crystal; symmetry; theory; remark; net magnetization [μB per atom]
zinc-blende InAs; F-43m; PBE; -; 0.00
BaInPbH; P3m1; HSE06; -; 0.00
CsTl2BiBr6; P2_1; r2SCAN+rVV10; -; 0.00
Cs5NaSe3; Amm2; r2SCAN+rVV10; -; 0.00
RbRuO3; Fd-3m; r2SCAN; -; 0.00
Ba3Mg2(CO3)4(C2O4); P-1; PBE0; -; 0.00
Ni11Bi3As10; R-3m; r2SCAN; -; 0.00
LiNb(BO3)2; R-3; HSE06; -; 0.00
CsCuFeF6; P4_1; r2SCAN; -; 0.00
KCr2F6; P2_1/c; HSE06; -; 0.00
LiNi5CoO8; P-1; r2SCAN; the magnetic order is undecided; 0.00
ZrNbC2; P6_3/mmc; PBEsol; -; 0.00